First-principles data

r²SCAN run on tetragonal La2Rh4ZnSb3 (P-4m2, tetragonal) finished: mean Bader charge (La) = 1.60 e, mean Bader charge (Rh) = -0.84 e, mean Bader charge (Zn) = 0.23 e, mean Bader charge (Sb) = -0.02 e
BEEF-vdW run on tetragonal ZrTa2Ir9 (P4/mmm, tetragonal), neutral iridium vacancy (site 3 of 4), 24-atom simulation cell, with respect to the elemental phases finished: formation energy = 3.31 eV